Computed values

Within DFT-PBE, SiSn (P63/mmc) is found to have a unit cell volume (8 atoms) of 222.8 Å³.
TaPt7 (C2/m, no. 12) was studied in DFT (LDA), where its unit cell volume (16 atoms) equals 237.6 Å³.
BaCd3Te4 (P4/mmm, no. 123) was studied in rev-vdW-DF2, where its unit cell volume equals 265.8 Å³ and its number of formula units Z equals 1.
Within DFT-PBE, Zr2Nb5Ga (P4/mmm, no. 123) is found to have a unit cell volume (8 atoms) of 151.4 Å³ and a volume per atom of 18.93 Å³.
Within r2SCAN+rVV10, TlHgInF2 (P21/m, no. 11) is found to have a unit cell volume of 221.9 Å³, a number of atoms in the cell of 10 and a volume per atom of 22.19 Å³.
Within DFT-r2SCAN, Zn2As2O7 (P21/c, no. 14) is found to have a unit cell volume (Z = 4) of 507.8 Å³ and a volume per atom of 11.54 Å³.
Cu3Ni (Fm-3m, no. 225) was studied in DFT (LDA), where its unit cell volume (Z = 4) equals 170.8 Å³.
ordered AlP0.625As0.375 (Pm, no. 6) was studied in DFT-r2SCAN, where its unit cell volume (16 atoms) equals 342.3 Å³ and its volume per atom equals 21.39 Å³.
Within DFT-PBEsol, K2Te (P63/mmc, no. 194) is found to have a unit cell volume of 218.2 Å³, a number of formula units Z of 2 and a volume per atom of 36.37 Å³.
Nb4SnC2P (P-6m2, no. 187) was studied in DFT-r2SCAN, where its unit cell volume equals 118.5 Å³ and its number of atoms in the cell equals 8.
Within r2SCAN+U, MgSi(BO3)2 (R-3, no. 148) is found to have a unit cell volume (hexagonal axes) of 245.7 Å³ and a number of formula units Z of 3.
LaInS2 (R-3m, no. 166) was studied in r2SCAN+rVV10, where its unit cell volume (hexagonal axes, Z = 3) equals 342.4 Å³.
Within HSE12, TiNH (F-43m, no. 216) is found to have a unit cell volume of 99.16 Å³ and a number of atoms in the cell of 12.
Within DFT-r2SCAN, Rb2PdGeO4 (P21, no. 4) is found to have a unit cell volume (Z = 2) of 285.0 Å³ and a volume per atom of 17.81 Å³.
Within DFT-r2SCAN, GdTl (P4/mmm, no. 123) is found to have a unit cell volume of 54.84 Å³, a number of atoms in the cell of 2 and a volume per atom of 27.42 Å³.
Cs2RbTaSe8 (I-42m, no. 121) was studied in MACE-MPA-0 (machine-learned potential) (remark: doubtful: it relaxed to a cell whose proportions differ from the given one's by over 8%), where its unit cell volume (Z = 2) equals 861.7 Å³ and its volume per atom equals 35.90 Å³.
Within r2SCAN+rVV10, LiCu3Se3 (R-3m, no. 166) is found to have a unit cell volume (hexagonal axes) of 752.6 Å³ and a number of formula units Z of 6.
ZnAu2SiTe4 (I-42m) was studied in DFT-r2SCAN, where its unit cell volume (Z = 2) equals 470.6 Å³.
Within DFT-r2SCAN, BaAg4Cd (P-6m2, no. 187) is found to have a unit cell volume (6 atoms) of 140.6 Å³.
Cs2Pd4In3 (P-3m1) was studied in r2SCAN+rVV10, where its unit cell volume (9 atoms) equals 271.5 Å³.
Within DFT (LDA), InGa2AlSb4 (P-42m) is found to have a unit cell volume of 235.5 Å³, a number of formula units Z of 1 and a volume per atom of 29.44 Å³.
NbS (Pm-3m) was studied in rMS-RPBEl, where its unit cell volume (Z = 3) equals 111.5 Å³.
CaZn2AlSi (Imm2, no. 44) was studied in DFT-r2SCAN, where its unit cell volume equals 182.3 Å³, its number of formula units Z equals 2 and its volume per atom equals 18.23 Å³.
Within DFT-PBEsol, Nb3Cu (Pm-3n) is found to have a unit cell volume of 129.5 Å³, a number of atoms in the cell of 8 and a volume per atom of 16.19 Å³.
BaHgSe2 (Pmc21) was studied in r2SCAN+D3, where its unit cell volume equals 497.8 Å³ and its number of atoms in the cell equals 16.
Ra2BiO3I (P21, no. 4) was studied in r2SCAN+rVV10, where its unit cell volume equals 362.5 Å³, its number of formula units Z equals 2 and its volume per atom equals 25.89 Å³.
Sc3GaO6 (R-3, no. 148) was studied in r2SCAN+D3(BJ), where its unit cell volume (hexagonal axes) equals 675.8 Å³, its number of atoms in the cell equals 60 and its volume per atom equals 11.26 Å³.
Within SevenNet-0 (machine-learned potential), Zr2TiCo6P6 (Fmmm) is found to have a unit cell volume (Z = 4) of 767.5 Å³ and a volume per atom of 12.79 Å³.
Sr2LaTaO6 (C2/m, no. 12) was studied in DFT-PBEsol, where its unit cell volume (20 atoms) equals 299.3 Å³.
Within DFT-r2SCAN, Mg3HgO4 (Pmn21, no. 31) is found to have a unit cell volume of 209.1 Å³, a number of formula units Z of 2 and a volume per atom of 13.07 Å³.
Na4Au2CSe (Amm2, no. 38) was studied in PW91, where its unit cell volume (16 atoms) equals 339.5 Å³.
Within SevenNet-l3i5 (machine-learned potential), V3Al (Pm-3n) is found to have a unit cell volume of 111.2 Å³, a number of atoms in the cell of 8 and a volume per atom of 13.89 Å³.